Calculated properties

La₂PTe (space group P4/mmm, tetragonal) was studied in DFT-PBEsol, where its volume of the unit cell (Z = 1) equals 118.8 Å³.
Ga₂AlAs₃ (space group P3m1, trigonal) was studied in PET-OMAD-S (machine-learned potential), where its conventional cell volume (12 atoms) equals 273.4 Å³.